First-principles data

formula; space group; case; functional; Sn isomer shift relative to CaSnO3 or SnO2 [mm/s]; Sn quadrupole splitting [mm/s]; Sn-site V_zz [×10²¹ V/m²]; asymmetry parameter η of the Sn EFG tensor
MnHfSnO6; P42nm; 119Sn Mössbauer spectrum; r2SCAN; 0.09; 0.41; 4.31; 0.98